Simulation summary

compound & symmetry & system & method & remark & result & measured \\
\hline
Y2MgVO6 & P21/c & - & r2SCAN+U & - & constant-volume heat capacity at 50 K 20 J/(mol K); constant-volume heat capacity at 100 K 67 J/(mol K); constant-volume heat capacity at 200 K 148 J/(mol K); constant-volume heat capacity at 298 K 191 J/(mol K); constant-volume heat capacity at 600 K 232 J/(mol K); constant-volume heat capacity at 1000 K 243 J/(mol K) & - \\
TmNiSi₂ & Cmcm, No. 63 & - & r2SCAN & - & energy above the convex hull 0.0 meV per atom; total DOS at the Fermi energy 0.32 per eV per atom; Sommerfeld parameter γ from the bare DOS at EF 3.00 mJ/(mol K²); crystallographic density Dx 7.54 g/cm^3 & - \\
TiTa₂NbC₄ & P2/m, No. 10 & - & r2SCAN & - & energy above the convex hull 10 meV per atom; cohesive energy per atom 7.97 eV atom⁻¹; total DOS at the Fermi energy 0.32 per eV per atom; Sommerfeld parameter γ from the bare DOS at EF 6.00 mJ/(mol K²); crystallographic density Dx 10.46 g/cm^3; formation energy E_f calculated with spin–orbit coupling (SOC) -0.783 eV atom⁻¹ & - \\
Ir₃Co & I4/mmm, No. 139 & uniaxial [001] strain of +2% & PBEsol+DMFT & - & electronic specific heat coefficient 15.508 mJ/(mol K²) & - \\
BaCaAu₂In & I4̄m2, No. 119 & - & r2SCAN & - & energy above the convex hull 57 meV per atom; cohesive energy per atom 3.40 eV atom⁻¹; total DOS at the Fermi energy 0.55 per eV per atom; Sommerfeld parameter γ from the bare DOS at EF 6.50 mJ/(mol K²); crystallographic density Dx 8.12 g/cm^3; formation energy E_f calculated with spin–orbit coupling (SOC) -0.734 eV atom⁻¹ & - \\
Cr₄Mn₅ & I4/mmm, No. 139 & - & r2SCAN & - & energy above the convex hull 30 meV per atom; cohesive energy per atom 3.31 eV atom⁻¹; total DOS at the Fermi energy 0.68 per eV per atom; Sommerfeld parameter γ from the bare DOS at EF 14.49 mJ/(mol K²); crystallographic density Dx 6.25 g/cm^3 & - \\
La₄Y₅ & I4/mmm, No. 139 & - & r2SCAN & - & energy above the convex hull 39 meV per atom; cohesive energy per atom 4.00 eV atom⁻¹; total DOS at the Fermi energy 0.98 per eV per atom; Sommerfeld parameter γ from the bare DOS at EF 20.79 mJ/(mol K²); crystallographic density Dx 5.16 g/cm^3 & - \\
V₂TaIr₉ & P4/mmm, No. 123 & - & PBEsol+DMFT & - & electronic specific heat coefficient 14.08 mJ/(mol K²) & - \\
Co₃NiIn₆ & Cm, No. 8 & double counting: fixed, bands: pbesol, kelvin: 600 & PBEsol+DMFT at 600 K with a fixed double counting & - & proportion of states on the magnetic ions at the poorer edge of the DMFT band gap, defined as 0 if the gap is absent or set by a broad band 0.00 %; electronic heat capacity coefficient by DMFT 38 mJ/(mol K²) & - \\
ordered In₁.₇₅Ga₀.₂₅O₃ & C2/c, No. 15 & - & r2SCAN & - & phonon entropy at 50 K 6.0 J/(mol K); phonon entropy at 100 K 23.5 J/(mol K); phonon entropy at 200 K 64.5 J/(mol K); phonon entropy at 298 K 100.0 J/(mol K); phonon entropy at 600 K 176.5 J/(mol K); phonon entropy at 1000 K 238.0 J/(mol K) & - \\
NiCoO2 & R-3m & - & PBEsol+DMFT & - & electronic specific heat coefficient 11.396 mJ/(mol K²) & - \\
Sc₄Rh₂Cu₃ & C2/m, No. 12 & - & r2SCAN & - & energy above the convex hull 101 meV per atom; cohesive energy per atom 4.82 eV atom⁻¹; total DOS at the Fermi energy 0.54 per eV per atom; Sommerfeld parameter γ from the bare DOS at EF 11.43 mJ/(mol K²); crystallographic density Dx 6.54 g/cm^3 & - \\
La₄SiAsTe₂ & P2/m, No. 10 & - & r2SCAN+rVV10 & - & energy above the convex hull 0.0 meV per atom; cohesive energy per atom 5.38 eV atom⁻¹; total DOS at the Fermi energy 0.31 per eV per atom; Sommerfeld parameter γ from the bare DOS at EF 5.76 mJ/(mol K²); crystallographic density Dx 5.94 g/cm^3; formation energy E_f calculated with spin–orbit coupling (SOC) -1.652 eV atom⁻¹ & - \\
BaSr₂Zn₂Ga₂ & R3̄m, No. 166 & - & r2SCAN+rVV10 & - & energy above the convex hull 31 meV per atom; cohesive energy per atom 2.58 eV atom⁻¹; total DOS at the Fermi energy 0.65 per eV per atom; Sommerfeld parameter γ from the bare DOS at EF 10.78 mJ/(mol K²); crystallographic density Dx 4.39 g/cm^3 & - \\
Sr₂ZnSbO₆ & P2₁/c, No. 14 & - & r2SCAN & - & energy above the convex hull 66 meV per atom; cohesive energy per atom 4.63 eV atom⁻¹; total DOS at the Fermi energy 0.53 per eV per atom; Sommerfeld parameter γ from the bare DOS at EF 12.6 mJ/(mol K²); crystallographic density Dx 5.99 g/cm^3; formation energy E_f calculated with spin–orbit coupling (SOC) -2.165 eV atom⁻¹ & - \\
Ni₂Bi₃ & R3̄c, No. 167 & - & r2SCAN & - & energy above the convex hull 34 meV per atom; cohesive energy per atom 3.20 eV atom⁻¹; total DOS at the Fermi energy 0.55 per eV per atom; Sommerfeld parameter γ from the bare DOS at EF 6.45 mJ/(mol K²); crystallographic density Dx 11.15 g/cm^3; formation energy E_f calculated with spin–orbit coupling (SOC) 0.086 eV atom⁻¹ & - \\
Ca2ScMoO6 & P21/c & - & r2SCAN+U & - & constant-volume heat capacity at 50 K 22 J/(mol K); constant-volume heat capacity at 100 K 77 J/(mol K); constant-volume heat capacity at 200 K 158 J/(mol K); constant-volume heat capacity at 298 K 196 J/(mol K); constant-volume heat capacity at 600 K 233 J/(mol K); constant-volume heat capacity at 1000 K 243 J/(mol K) & - \\
orthorhombic Ni₃Sb & - & - & r2SCAN & - & energy above the convex hull 27 meV per atom; cohesive energy per atom 4.23 eV atom⁻¹; total DOS at the Fermi energy 0.70 per eV per atom; Sommerfeld parameter γ from the bare DOS at EF 6.60 mJ/(mol K²); crystallographic density Dx 9.87 g/cm^3; formation energy E_f calculated with spin–orbit coupling (SOC) -0.096 eV atom⁻¹ & formation enthalpy = -75.3 kJ/mol (δ) \\
Sr3BiP & Pnma & - & r2SCAN+rVV10 & - & constant-volume heat capacity at 50 K 62.5 J/(mol K); constant-volume heat capacity at 100 K 96.5 J/(mol K); constant-volume heat capacity at 200 K 115.5 J/(mol K); constant-volume heat capacity at 298 K 120.5 J/(mol K); constant-volume heat capacity at 600 K 123.5 J/(mol K); constant-volume heat capacity at 1000 K 124.5 J/(mol K) & - \\
Ta₂V₃Ni & R3̄m, No. 166 & - & r2SCAN & - & energy above the convex hull 24 meV per atom; cohesive energy per atom 5.92 eV atom⁻¹; total DOS at the Fermi energy 1.05 per eV per atom; Sommerfeld parameter γ from the bare DOS at EF 14.82 mJ/(mol K²); crystallographic density Dx 11.06 g/cm^3; formation energy E_f calculated with spin–orbit coupling (SOC) -0.162 eV atom⁻¹ & - \\
RhCo & I4₁/amd, No. 141 & - & PBEsol+DMFT & - & electronic specific heat coefficient 15.448 mJ/(mol K²) & - \\
LaSnTe & P4/nmm, No. 129 & - & r2SCAN+rVV10 & - & energy above the convex hull 49 meV per atom; cohesive energy per atom 4.67 eV atom⁻¹; total DOS at the Fermi energy 0.59 per eV per atom; Sommerfeld parameter γ from the bare DOS at EF 4.20 mJ/(mol K²); crystallographic density Dx 6.79 g/cm^3; formation energy E_f calculated with spin–orbit coupling (SOC) -1.271 eV atom⁻¹ & - \\
Ba₃In₂O₆ & I4/mmm, No. 139 & - & r2SCAN & - & phonon entropy at 50 K 35 J/(mol K); phonon entropy at 100 K 110 J/(mol K); phonon entropy at 200 K 234 J/(mol K); phonon entropy at 298 K 324 J/(mol K); phonon entropy at 600 K 503 J/(mol K); phonon entropy at 1000 K 639 J/(mol K) & - \\
CrRh₃Pt₂ & Cm, No. 8 & - & PBEsol+DMFT & - & electronic specific heat coefficient 23.520 mJ/(mol K²) & - \\
CaPd3Ga2 & P6/mmm & - & r2SCAN & - & energy above the convex hull 11 meV per atom; cohesive energy per atom 4.15 eV atom⁻¹; total DOS at the Fermi energy 0.21 per eV per atom; Sommerfeld parameter γ from the bare DOS at EF 2.88 mJ/(mol K²); crystallographic density Dx 7.76 g/cm^3 & - \\
MgCoTeO₆ & P3̄1c, No. 163 & - & r2SCAN+U & - & constant-volume heat capacity at 50 K 13.5 J/(mol K); constant-volume heat capacity at 100 K 48.6 J/(mol K); constant-volume heat capacity at 200 K 116.1 J/(mol K); constant-volume heat capacity at 298 K 158.4 J/(mol K); constant-volume heat capacity at 600 K 203.4 J/(mol K); constant-volume heat capacity at 1000 K 216.9 J/(mol K) & - \\
Y₇Ni₃ & P6₃mc, No. 186 & - & r2SCAN & - & energy above the convex hull 27 meV per atom; cohesive energy per atom 4.49 eV atom⁻¹; total DOS at the Fermi energy 1.20 per eV per atom; Sommerfeld parameter γ from the bare DOS at EF 28.3 mJ/(mol K²); crystallographic density Dx 5.23 g/cm^3 & - \\
Sc₂CoCu₂ & I4/mmm, No. 139 & - & r2SCAN & - & energy above the convex hull 0.0 meV per atom; cohesive energy per atom 4.39 eV atom⁻¹; total DOS at the Fermi energy 0.38 per eV per atom; Sommerfeld parameter γ from the bare DOS at EF 4.50 mJ/(mol K²); crystallographic density Dx 6.05 g/cm^3 & - \\
RbGe3TaO9 & P-6c2 & - & r2SCAN & - & constant-volume heat capacity at 50 K 62 J/(mol K); constant-volume heat capacity at 100 K 125 J/(mol K); constant-volume heat capacity at 200 K 209 J/(mol K); constant-volume heat capacity at 298 K 256 J/(mol K); constant-volume heat capacity at 600 K 316 J/(mol K); constant-volume heat capacity at 1000 K 336 J/(mol K) & - \\
CaLa₈S₁₂ & Cc, No. 9 & - & r2SCAN & - & energy above the convex hull 24 meV per atom; cohesive energy per atom 5.76 eV atom⁻¹; total DOS at the Fermi energy 0.69 per eV per atom; Sommerfeld parameter γ from the bare DOS at EF 34.0 mJ/(mol K²); crystallographic density Dx 5.09 g/cm^3 & - \\
Ti₆RhSe₂ & P6̄2m, No. 189 & - & r2SCAN & - & energy above the convex hull 71 meV per atom; cohesive energy per atom 5.06 eV atom⁻¹; total DOS at the Fermi energy 0.59 per eV per atom; Sommerfeld parameter γ from the bare DOS at EF 12.42 mJ/(mol K²); crystallographic density Dx 6.30 g/cm^3 & - \\
glassy HfO₂-Ta₂O₅-La₂O₃ (25 mol% Ta₂O₅ and 17.9 mol% La₂O₃, balance HfO₂) & - & - & r2SCAN+rVV10 & a learned potential made the glass & vibrational contribution to the entropy at 300 K 2.59 k_B per atom; zero-point vibrational energy (ZPVE) 65.8 meV per atom & - \\